tetragonal InCuMg2S4 in I-42m, #121 / PET-OMat-S (machine-learned potential) / cell volume 358.1 Å³ / number of atoms in the cell 16
tetragonal Cd2Pt5Pd7Li2 in I-42m, #121 / PET-OMat-S (machine-learned potential) / cell volume 495.8 Å³ / number of formula units Z 2 / volume per atom 15.50 Å³
V2Pd in P4/nmm / PET-OMat-S (machine-learned potential) / cell volume 84.55 Å³ / number of atoms in the cell 6
Cu2CdSiTe3Se in Cm / BLYP+U / cell volume (Z = 2) 471.9 Å³
rhombohedral Al2GaIn2As5 in R3m, #160 / r²SCAN / cell volume (hexagonal axes) 750.7 Å³ / number of formula units Z 3 / volume per atom 25.02 Å³
orthorhombic V2Ni3O8 in Cmce, #64 / PBEsol / cell volume (Z = 4) 535.0 Å³
orthorhombic SrSbBr in Fmmm, #69 / PBE / cell volume (Z = 8) 828.0 Å³
trigonal YLuO3 in P3m1, #156 / SevenNet-0 (machine-learned potential) / cell volume (5 atoms) 66.59 Å³
In3YSb2Se6 in Cm / HSE06 / cell volume (Z = 2) 710.0 Å³
monoclinic Ni9Ca2O13 in Cm, #8 / r²SCAN / cell volume (48 atoms) 461.3 Å³
tetragonal HfGeO4 in I-4m2, #119 / CHGNet 0.3.0 (machine-learned potential) / cell volume (Z = 2) 151.3 Å³
corundum-type V2O3 in R-3c, #167 / r²SCAN+U / cell volume (hexagonal axes) 304.8 Å³ / number of atoms in the cell 30
La2Pd4Pt2Ga in C2/m / r²SCAN / cell volume (Z = 2) 343.3 Å³
SnCsI2Br perovskite in P4/mmm, #123 / r²SCAN+rVV10 / cell volume 219.4 Å³ / number of formula units Z 1
rhombohedral Zn5Ag2 in R-3m, #166 / r²SCAN / cell volume (hexagonal axes, 21 atoms) 315.8 Å³ / volume per atom 15.04 Å³
ZrPd2Ga in Fm-3m / PET-OMat-S (machine-learned potential) / cell volume (Z = 4) 269.7 Å³
orthorhombic MoTi2Ge6 in C222, #21 / r²SCAN / cell volume 278.6 Å³ / number of atoms in the cell 18 / volume per atom 15.48 Å³
NaCl / MACE-MPA-0 (machine-learned potential) / cell volume (Z = 4) 186.5 Å³ / volume per atom 23.31 Å³
hexagonal Pb2CdPd3 in P6/mmm, #191 / r²SCAN / cell volume 129.4 Å³ / number of formula units Z 1
orthorhombic Fe2Zr2GeSi in Pmn2_1, #31 / r²SCAN / cell volume 189.6 Å³ / number of formula units Z 2
rhombohedral Al4RhRu2 in R-3m, #166 / MACE-MPA-0 (machine-learned potential) / cell volume (hexagonal axes, Z = 3) 313.0 Å³
Ta2Nb2AsP3 in Cm / HSE06 / cell volume 256.1 Å³ / number of atoms in the cell 16 / volume per atom 16.01 Å³
hexagonal HfMgB4 in P6/mmm, #191 / r²SCAN / cell volume 58.92 Å³ / number of formula units Z 1
monoclinic BiIn2Cu2Co2Sb in Pm, #6 / vdW-DF3-opt2 / cell volume 137.8 Å³ / number of formula units Z 1